Calculated properties

formula & space group & system & theory & remark & result \\
\hline
AgCr2O8Sc & I-4m2 & - & r²SCAN+SOC & The undoped crystal's own electrons and holes change the coefficient by 10 μV/K or more up to 10¹⁸ per cm³ at 600 K and up to 10¹⁹ at 900 K, and the second set's often at heavier doping and lower temperature too. Those values, of which some even have their sign reversed, hang on the gap, and on giving electrons and holes the same relaxation time. r2SCAN usually makes a gap too narrow. HSE06 gives these bands a gap of 1.73 eV & undoped thermopower S at 600 K with relaxation time inversely proportional to the DOS -582 uV/K; undoped thermopower S at 900 K with relaxation time inversely proportional to the DOS -418 uV/K \\
BeMgO4Zn2 & I-42m & (102) slab, outermost layer O, subsurface MgZn2BeO2 & r2SCAN & - & outward displacement of the outermost O atoms relative to the slab centre -0.04 Å \\
Li4O5Te & P-1 & - & r2SCAN & - & largest ω_LO among the polar modes 797 1/cm \\
GeIr2Mg2 & Immm & - & r2SCAN & - & calculated band-gap energy 0.00 eV \\
Rb2NiCrS4 & Fddd & - & r²SCAN+rVV10 & - & valence band effective density of states N_v at 300 K 9.9e+19 cm^-3; spacing between the uppermost valence band and the next one of like spin 0.00 eV; splitting between the highest spin-up and highest spin-down valence states 0.16 eV \\
SeTe2 & P6_3mc & selenium vacancy & r²SCAN+rVV10 with HSE06 band edges & further charges may be stable & photoluminescence linewidth at 300 K for recombination of a valence-band hole with the defect in charge state 0 0.26 eV \\
Ti2InAl & P4/mmm & (110) surface, 4.1 Å film & v2-sregTM & - & near-Fermi-level density of states (DOS, window half-width ≈ 0.2 eV) 2.141 states/eV per atom \\
Bi2F8Zn & C2/m & - & r2SCAN & - & stiffness matrix element C11 116 GPa; stiffness matrix element C12 27.9 GPa; stiffness matrix element C13 48.9 GPa; stiffness matrix element C22 191 GPa; stiffness matrix element C23 62.8 GPa; stiffness matrix element C33 103 GPa \\
MoSeTe & P-3m1 & - & MGGAC & - & near-Fermi-level density of states (DOS, window half-width ≈ 0.2 eV) 0.458 states/eV per atom \\
Ag5Ba6Ge & Immm & - & r2SCAN & - & real part of the dielectric constant at a wavelength of 633 nm 1.1; imaginary part of the dielectric constant at a wavelength of 633 nm 7.1 \\
RhSc3 & Pnma & - & r2SCAN & - & closest Sc–Rh contact distance 2.58 Å \\
PdRhSc2 & Fm-3m & - & r2SCAN & metallic, and in good metals electrons carry most of the heat & κ_e (Wiedemann–Franz, 300 K) 99 W m-1 K-1; B/G ratio 3.65; speed of sound (longitudinal) 5.05 km/s; transverse speed of sound 2.26 km/s; average sound velocity 2.55 km/s; T_Debye 294 K; theoretical minimum κ_L 0.80 W m-1 K-1 \\
ThCu2P2 & P-3m1 & (0001) surface & the study of adsorption in HSE06 (starting from r²SCAN's structures) & at this coverage & ΔE_H* (HSE06) 0.81 eV \\
SbSc5Se4 & Immm & - & r2SCAN & - & shear modulus 44.4 GPa; E-modulus 113 GPa; Poisson's ratio 0.27; mass density 5.14 g cm⁻³; bulk modulus B 82.9 GPa; universal anisotropy index A^U 1.6 \\
K3Cu2O4 & Cmcm & at 300 K & r2SCAN & - & upper cut-off frequency enclosing 50% of the integrated spectral thermal conductivity κ(ω) for 100 nm grains 68 1/cm; upper cut-off frequency enclosing 90% of the integrated spectral thermal conductivity κ(ω) for 100 nm grains 356 1/cm \\
BaZn2InSn & P4/nmm & - & r2SCAN & - & closest Zn–Sn contact distance 2.73 Å; closest Zn–In contact distance 2.82 Å; closest Ba–Sn contact distance 3.56 Å \\
Pm-3m NiAl(110)/Pnma NiSi(001) interface & - & - & r²SCAN+rVV10 & - & W_sep 3.01 J m⁻²; closest atomic contact across the interface 2.27 Å; work function of the film minus that of the substrate 0.25 eV \\
Nb5OPt3 & P6_3/mcm & - & r2SCAN & - & resistivity–mean free path product along the worst axis 28.2 ×10⁻¹⁶ Ω m² \\
LaZnSbO & P4/nmm & (101) surface, ending in La over ZnO & r2SCAN & - & surface energy 0.68 J m⁻² \\
P-3m1 La2O2Se(0001) on R-3m LaSb5O12(10-11) & - & - & r²SCAN+rVV10 & - & W_sep 0.702 J m⁻²; closest atomic contact across the interface 2.05 Å; dipole-induced potential shift at the interface -2.03 eV \\
C2HfNTi2 & I4mm & - & PBEsol & - & bulk modulus 264 GPa \\
AuSc3Zn2 & P4/mmm & - & r2SCAN & - & free-carrier plasma energy without interband screening 4.18 eV; minimum unscreened plasma energy over polarizations 3.80 eV; lowest-energy plasmon 12.81 eV; LSPR quality factor −ε′/ε″ (λ = 633 nm) 0.01; solar absorptance of an opaque sample 47 %; T_lum (film thickness 10 nm) 35 % \\
titanium monocarbide & P-6m2 & - & r2SCAN & - & lowest optical phonon frequency at Γ (imaginary shown as negative) 30.77 1/cm \\
CrRh & C2/m & - & r2SCAN & - & largest sphere-integrated spin magnetisation 2.89 μB \\